Simulation summary

Formula  Symmetry  Case  Method  Remark  Result
La4Rh4O11  Pm, monoclinic  -  r²SCAN  -  net spin moment 0.00 μB per atom
ZrFeB4  Pbam, orthorhombic  -  r²SCAN  -  V/N 8.8 Å3/atom
Hg5SSeTe3  R3m, rhombohedral  +2% uniaxial strain along [0001], other dimensions held  r²SCAN+SOC  doubtful: so small a gap may close between the k-points  theoretical E_gap 0.02 eV
wolframite-type ScTaO4  P2/c, monoclinic  scandium vacancy (V_Sc) diffusion, ion charge: 3, path: the easiest  HSE06 on a learned potential's paths  -  migration barrier E_m 2.38 eV
C6H12N5NaO5  P-1  -  HSE  -  theoretical lowest direct bandgap 3.84 eV; theoretical E_g (with SOC) 3.81 eV
zinc-blende Ge0.5Si0.5  F-43m, cubic  -  r²SCAN  -  hole Fröhlich coupling constant 0.00044; dimensionless Fröhlich coupling strength for conduction electrons 0.00045
VSe5  Cmcm, orthorhombic  -  r²SCAN+rVV10  -  theoretical density 5.17 g/cm³
RaCuO2  Cmcm, orthorhombic  -  r²SCAN  -  formation energy relative to the convex hull 0.0 meV/atom; cohesive energy (E_coh) 4.51 eV/atom; theoretical density 7.56 g/cm³; ΔE_f with SOC -1.752 eV/atom
Ba3Sc2WO9  P-3m1, trigonal  conduction electrons  HSE06+SOC  -  peak relaxation-time-normalized power factor at room temperature 27 ×10¹⁰ W/(m K² s); peak relaxation-time-normalized power factor at 600 K 45 ×10¹⁰ W/(m K² s); peak relaxation-time-normalized power factor at 900 K 51 ×10¹⁰ W/(m K² s)
Ge2SiO6  P42/mnm, tetragonal  temperature: 300  Boltzmann equation in r²SCAN  -  isotropic average of the lattice thermal conductivity tensor at room temperature (Boltzmann transport, r2SCAN meta-GGA) 36.35 W/(m·K); lattice thermal conductivity along the least conductive direction at room temperature (r2SCAN) 33.3 W/(m·K); anisotropy factor κ_lat(max)/κ_lat(min) at room temperature from the BTE with the r2SCAN meta-GGA 1.27; average relative linewidth ⟨Γ/ω⟩ at room temperature from the r2SCAN phonon Boltzmann equation 0.74 %; wave-like tunneling fraction of the lattice thermal conductivity at room temperature from the Boltzmann transport equation with r2SCAN 1.36 %
Li2TeO4  P4122  -  r²SCAN  -  net spin moment 0.00 μB per atom
Ba2Ag2Au4Al  I4/mmm, tetragonal  -  r²SCAN  -  real relative permittivity (n² − k²) at 633 nm -6.4; imaginary part of the dielectric constant at a wavelength of 633 nm 12
TiTa2Fe8Al  P3m1, trigonal  -  r²SCAN+SOC  -  magnetocrystalline anisotropy constant -0.85 MJ/m³; E_MCA -0.10 meV per magnetic atom; spin contribution to the magnetization 1.12 T
C9H3Co2FO6  C2/c, monoclinic  -  r²SCAN+rVV10  -  heat of formation -0.73 eV/atom
V4Ru5Ge  P4/mmm  -  r²SCAN  -  G-modulus 95.7 GPa; tensile modulus 254 GPa; Poisson ratio (ν) 0.33; theoretical density 9.65 g/cm³; bulk modulus of elasticity 246 GPa; universal anisotropy index A^U 0.04
CaHg3As6O18Br2  P-1, triclinic  -  r²SCAN+rVV10  -  heat of formation -1.36 eV/atom
Bi2Mg4O9  P-3c1, trigonal  Bi_Mg, site 4d at 1/3 2/3 0.02  HSE  further charges may be stable  (+3/+2) level relative to the valence band maximum 1.51 eV; (+3/+2) level's depth below the conduction band minimum 1.34 eV; (+2/+1) level relative to the valence band maximum 1.65 eV; (+2/+1) level's depth below the conduction band minimum 1.20 eV; (+1/0) level relative to the valence band maximum 2.81 eV; (+1/0) level's depth below the conduction band minimum 0.04 eV
Sr2AgCl6  P21/c  -  HSE  -  theoretical lowest direct bandgap 1.64 eV
CaLaBiTe  R3m, rhombohedral  -  r²SCAN shifted to the HSE06 gap+SOC  -  long-wavelength index of refraction 3.30; electronic part of the relative permittivity (ε_el) 10.9; refractive index at 589 nm 3.32; long-wavelength Δn 0.095; optical anisotropy Δn (589 nm) 0.099; direct absorption onset at α = 1 μm⁻¹ 1.02 eV
In2Ge2O7(010)/CuAlS2(101) interface  -  -  r²SCAN+rVV10 with HSE06 band edges  -  valence band offset (In2Ge2O7 relative to CuAlS2) -2.24 eV; conduction band offset (In2Ge2O7 relative to CuAlS2) -1.50 eV
Y2Co2In2C  C2/m  -  r²SCAN  -  net spin moment 0.00 μB per atom
Mg2SnSiP4  I-4, tetragonal  (001) surface plane, terminated by half a plane of P over MgSn, from the bulk band edges  r²SCAN  -  surface electron affinity χ 3.79 eV
chalcopyrite BeSnAs2  I-42d  Er on Sn's site  HSE  4f levels left out  (0/−1) level relative to the valence band maximum 0.03 eV; (0/−1) level's depth below the conduction band minimum 1.31 eV
zinc-blende InP  F-43m  P on In's site next to Se on P's site  HSE  -  net spin magnetic moment m_s at defect charge +2 1 μB; net spin magnetic moment m_s at defect charge +1 0 μB